Simulation summary

monoclinic SnWF5 (tin tungsten fluoride) in C2/c by r2SCAN+U -> volume of the unit cell (28 atoms) 423.6 Å³
rhombohedral As4Se3 in R-3m by LDA (remark: doubtful: it relaxed to a cell whose proportions differ from the given one's by over 8%) -> volume of the unit cell (hexagonal axes, 21 atoms) 463.5 Å³, volume per atom 22.07 Å³
orthorhombic Al3PdRh2Zr2Hf in Amm2 by r2SCAN -> volume of the unit cell (18 atoms) 309.6 Å³, volume per atom 17.20 Å³
orthorhombic ordered W0.5Mo0.5 in Cmmm by SevenNet-l3i5 (machine-learned potential) -> volume of the unit cell 64.34 Å³, number of atoms in the cell 4, volume per atom 16.08 Å³
hexagonal SrCuSi (strontium copper silicide) in P-6m2 by r2SCAN+D3(BJ) -> volume of the unit cell 66.66 Å³, number of formula units Z 1
tetragonal intermetallic ZrAg3 in I4/mmm by r2SCAN -> volume of the unit cell (Z = 2) 146.9 Å³, volume per atom 18.36 Å³
monoclinic PbLiNaK2O4 in Cm by r2SCAN -> volume of the unit cell 271.5 Å³, number of formula units Z 2
alpha-CoV2O6 in C2/m by r2SCAN+U -> volume of the unit cell 201.2 Å³, number of formula units Z 2, volume per atom 11.18 Å³
rhombohedral Cr4Ge2O9 in R32 by r2SCAN+U -> volume of the unit cell (hexagonal axes, Z = 3) 519.8 Å³
CuFe2V3O12 in P-1 by r2SCAN+U -> volume of the unit cell 462.6 Å³, number of atoms in the cell 36
rhombohedral ZrSiC2 in R3m by r2SCAN -> volume of the unit cell (hexagonal axes) 160.2 Å³, number of formula units Z 3
trigonal Sn3V2S7Se3 in P3m1 by r2SCAN+D3(BJ) -> volume of the unit cell (Z = 1) 329.4 Å³
monoclinic SiSSe in C2/m by SevenNet-0+D3(BJ) (machine-learned potential) -> volume of the unit cell (Z = 4) 302.2 Å³, volume per atom 25.18 Å³
monoclinic MgW2O6 (magnesium tungsten oxide) in C2/c by r2SCAN+U -> volume of the unit cell (Z = 4) 391.0 Å³
V5Sb4 in I4/m by PET-OMat-S (machine-learned potential) -> volume of the unit cell (Z = 2) 337.8 Å³
rhombohedral Sc2LaAlO6 (scandium lanthanum aluminum oxide) in R3 by MACE-MPA-0 (machine-learned potential) -> volume of the unit cell (hexagonal axes, Z = 3) 367.3 Å³
Zr2SiSb3 in P-4m2 by r2SCAN -> volume of the unit cell (Z = 1) 133.1 Å³
rhombohedral Fe2O3 (iron oxide) in R-3c by PET-OMat-S (machine-learned potential) -> volume of the unit cell (hexagonal axes, 30 atoms) 318.8 Å³
monoclinic Pb6S5Se in C2/m by PBEsol -> volume of the unit cell (Z = 2) 627.8 Å³, volume per atom 26.16 Å³
tetragonal intermetallic AgAu5Zn2 in I4/mmm by HISS -> volume of the unit cell (16 atoms) 266.9 Å³
CsGeBiCl6 in P312 by mBEEF -> volume of the unit cell (9 atoms) 326.6 Å³
tetragonal Ga2AlTe4 (gallium aluminum telluride) in I-42m by AM05 -> volume of the unit cell (Z = 2) 445.7 Å³
orthorhombic intermetallic YScZr6Cu4 in Amm2 by PBEsol (remark: doubtful: it relaxed to a cell whose proportions differ from the given one's by over 8%) -> volume of the unit cell 460.3 Å³, number of formula units Z 2
hexagonal NbS (niobium sulfide) in P-6m2 by MS2 -> volume of the unit cell 30.98 Å³, number of atoms in the cell 2